formula  space group  theory  result
triclinic F5 Mn3 O1  P-1  r²SCAN+U  cell volume (Z = 2) 222.1 Å³; volume per atom 12.34 Å³
hexagonal Au2 Mg1 Sc1 Si2  P-6m2  OFR2  cell volume (Z = 1) 103.3 Å³